DFT results

r2SCAN predicts that recoil-free γ-ray resonance absorption by antimony-121 in Mn<sub>4</sub>Sb<sub>3</sub> (manganese antimonide) [C2/m, No. 12] has an average isomer shift relative to InSb of 0.47 mm/s.
r2SCAN gives recoil-free γ-ray resonance absorption by antimony-121 in SmCoSb<sub>3</sub> (samarium cobalt antimonide) [Pbcm, No. 57] an average isomer shift relative to InSb of -0.05 mm/s.
r2SCAN gives recoil-free γ-ray resonance absorption by antimony-121 in BaRhPdSb<sub>2</sub> (barium rhodium palladium antimonide) [P4/nmm, No. 129] an average isomer shift relative to InSb of 0.91 mm/s.
r²SCAN+rVV10 predicts that the 121Sb Mössbauer spectrum of C6H18HgMnN4Sb2Se5 [P-1] has an average isomer shift relative to InSb of -4.43 mm/s.